First-principles data

Task: estimate the r2SCAN+rVV10 result for Cu2Ga2Se7Cl8 in C2/c.
Answer: cell volume V 2060 Å³ and number of formula units Z 4

Task: estimate the MACE-MPA-0 (machine-learned potential) result for RuNiSi4 in P4/mmm (remark: doubtful: it relaxed to a cell whose proportions differ from the given one's by over 8%).
Answer: cell volume V 86.15 Å³, number of atoms in the cell 6 and volume per atom 14.36 Å³